MoRuSi2 (Pmm2, No. 25) by DFT (PBEsol) -> cell volume 54.97 Å³, number of formula units Z 1
Pb5Se4Te (Immm, No. 71) by r2SCAN meta-GGA -> cell volume 611.1 Å³, number of formula units Z 2
2H-BaMnO3 (P63/mmc) by MACE-MPA-0+D3(BJ) (machine-learned potential) -> cell volume (10 atoms) 141.3 Å³
Ac2Cu2O5 (Pbam, No. 55) by r2SCAN+U -> cell volume 240.1 Å³, number of atoms in the cell 18